Simulation summary

Within DFT-r2SCAN, IrZn8 [I4/mmm] is found to have a bare plasma frequency ωpl of 6.92 eV, a root mean square (RMS) electron velocity on the Fermi surface of 9.98 ×10⁵ m/s, a ρλ of 10.7 ×10⁻¹⁶ Ω m², a minimum plasma frequency of 6.81 eV, a largest principal value of ωp of 7.12 eV and a ρ0λ along the best axis of 9.95 ×10⁻¹⁶ Ω m².
Within DFT-r2SCAN, Ag1 Pt1 Sr4 [P4/mmm] is found to have a bare plasma frequency ωpl of 3.14 eV, a root mean square (RMS) electron velocity on the Fermi surface of 4.82 ×10⁵ m/s, a ρλ of 25.9 ×10⁻¹⁶ Ω m², a minimum plasma frequency of 3.09 eV, a largest principal value of ωp of 3.26 eV and a ρ0λ along the best axis of 24.4 ×10⁻¹⁶ Ω m².
Ni1 Pd1 V6 [Pm-3] was studied in DFT-r2SCAN, where its bare plasma frequency ωpl equals 2.39 eV, its root mean square (RMS) electron velocity on the Fermi surface equals 1.79 ×10⁵ m/s and its ρλ equals 18.1 ×10⁻¹⁶ Ω m².
In1 La2 Ni3 Si4 [P-4m2] was studied in DFT-r2SCAN, where its bare plasma frequency ωpl equals 4.05 eV, its root mean square (RMS) electron velocity on the Fermi surface equals 5.41 ×10⁵ m/s, its ρλ equals 17.2 ×10⁻¹⁶ Ω m², its minimum plasma frequency equals 2.18 eV, its largest principal value of ωp equals 4.72 eV and its ρ0λ along the best axis equals 12.9 ×10⁻¹⁶ Ω m².
Within DFT-r2SCAN, CaCePt2As2 [P-3m1] is found to have a bare plasma frequency ωpl of 3.11 eV, a root mean square (RMS) electron velocity on the Fermi surface of 3.13 ×10⁵ m/s, a ρλ of 24.8 ×10⁻¹⁶ Ω m², a minimum plasma frequency of 0.94 eV, a largest principal value of ωp of 3.76 eV and a ρ0λ along the best axis of 18.4 ×10⁻¹⁶ Ω m².
AuSnTe [P213] was studied in r2SCAN+rVV10, where its bare plasma frequency ωpl equals 3.09 eV, its root mean square (RMS) electron velocity on the Fermi surface equals 4.82 ×10⁵ m/s and its ρλ equals 28.5 ×10⁻¹⁶ Ω m².
Within DFT-r2SCAN, Ag2 La3 Zn1 [P4/mmm] is found to have a bare plasma frequency ωpl of 3.93 eV, a root mean square (RMS) electron velocity on the Fermi surface of 4.78 ×10⁵ m/s, a ρλ of 16.6 ×10⁻¹⁶ Ω m², a minimum plasma frequency of 3.03 eV, a largest principal value of ωp of 4.31 eV and a ρ0λ along the best axis of 14.6 ×10⁻¹⁶ Ω m².
Within DFT-r2SCAN, Ca1 Cu1 Ge3 Sr1 [Fmmm] is found to have a bare plasma frequency ωpl of 1.94 eV, a root mean square (RMS) electron velocity on the Fermi surface of 4.85 ×10⁵ m/s, a ρλ of 65.1 ×10⁻¹⁶ Ω m², a minimum plasma frequency of 1.45 eV, a largest principal value of ωp of 2.29 eV and a ρ0λ along the best axis of 45.9 ×10⁻¹⁶ Ω m².
Within DFT-r2SCAN, Au1 C1 Nb2 [R3m] is found to have a bare plasma frequency ωpl of 4.86 eV, a root mean square (RMS) electron velocity on the Fermi surface of 4.42 ×10⁵ m/s, a ρλ of 9.79 ×10⁻¹⁶ Ω m², a minimum plasma frequency of 4.47 eV, a largest principal value of ωp of 5.04 eV and a ρ0λ along the best axis of 9.00 ×10⁻¹⁶ Ω m².
As4 Au1 Cu3 Sr2 [P-4m2] was studied in DFT-r2SCAN, where its bare plasma frequency ωpl equals 4.31 eV, its root mean square (RMS) electron velocity on the Fermi surface equals 6.07 ×10⁵ m/s, its ρλ equals 17.9 ×10⁻¹⁶ Ω m², its minimum plasma frequency equals 2.34 eV, its largest principal value of ωp equals 5.02 eV and its ρ0λ along the best axis equals 13.5 ×10⁻¹⁶ Ω m².
Ca3Cd2In [Cmmm] was studied in DFT-r2SCAN, where its bare plasma frequency ωpl equals 5.66 eV, its root mean square (RMS) electron velocity on the Fermi surface equals 7.91 ×10⁵ m/s, its ρλ equals 12.9 ×10⁻¹⁶ Ω m², its minimum plasma frequency equals 5.56 eV, its largest principal value of ωp equals 5.74 eV and its ρ0λ along the best axis equals 12.2 ×10⁻¹⁶ Ω m².
Cu2 Ru1 Sc4 [R-3m] was studied in DFT-r2SCAN, where its bare plasma frequency ωpl equals 3.49 eV, its root mean square (RMS) electron velocity on the Fermi surface equals 3.46 ×10⁵ m/s, its ρλ equals 14.8 ×10⁻¹⁶ Ω m², its minimum plasma frequency equals 3.47 eV, its largest principal value of ωp equals 3.53 eV and its ρ0λ along the best axis equals 14.3 ×10⁻¹⁶ Ω m².